First-principles data

Task: estimate the r2SCAN result for LaAl(BO$_{3}$)$_{2}$ [R$\bar{3}$].
Answer: lanthanum phonon band centre 111 cm^-1, aluminum phonon band centre 409 cm^-1, boron phonon band centre 915 cm^-1 and oxygen phonon band centre 513 cm^-1

Q: What does r2SCAN+U give for Mg2MnWO6 [R3]?
A: The magnesium phonon band centre is 321 cm^-1, the manganese phonon band centre is 198 cm^-1, the tungsten phonon band centre is 190 cm^-1 and the oxygen phonon band centre is 455 cm^-1.

Task: estimate the r2SCAN+U result for Bi2AlCrO6 [R3].
Answer: bismuth phonon band centre 100 cm^-1, aluminum phonon band centre 392 cm^-1, chromium phonon band centre 321 cm^-1 and oxygen phonon band centre 416 cm^-1

Q: What does r2SCAN give for LiCuO [I4/mmm]?
A: The lithium phonon band centre is 407 cm^-1, the copper phonon band centre is 168 cm^-1 and the oxygen phonon band centre is 457 cm^-1.